DFT results

* ordered In0.5Ga0.5F3 (No. 148): PBEsol average ε_∞ 2.353, isotropically averaged linear thermal expansion coefficient (TEC) at room temperature 22.98 ppm/°C, CTE perpendicular to c at room temperature 35.41 ppm/°C, Grüneisen parameter at room temperature 0.556, isobaric heat capacity C_p at room temperature 84.92 J/(mol K), third-law entropy at 298.15 K 98.04 J/(mol K)